Computed values

[r2SCAN+rVV10] HgAsP (Cm): bulk elastic modulus = 40 GPa
[GGA-PBEsol] LaPt3Ga4 (P4/mmm): bulk elastic modulus = 130 GPa
[r²SCAN] Au5In (P-62m): bulk elastic modulus = 137 GPa
[r²SCAN] NiPo (P63/mmc): bulk elastic modulus = 96 GPa
[r²SCAN] BaFe8As4 (I4/m): bulk elastic modulus = 89 GPa
[r²SCAN] Sc2BiTe (P63/mmc): bulk elastic modulus = 66 GPa
[r²SCAN] YTi4Co5 (P4/mmm): bulk elastic modulus = 138 GPa
[r²SCAN] GdCu4Al8 (I4/mmm): bulk elastic modulus = 113 GPa